TaCu2In (Fm-3m) was studied in r²SCAN, where its electronic DOS in a window of about ±0.2 eV centered on the Fermi energy equals 0.437 states/eV per atom and its mean magnitude of the group velocity on the Fermi surface equals 4.032 10⁵ m/s. TiNb3 (P4/nmm, No. 129) was studied in HSE06, where its electronic DOS in a window of about ±0.2 eV centered on the Fermi energy equals 1.262 states/eV per atom.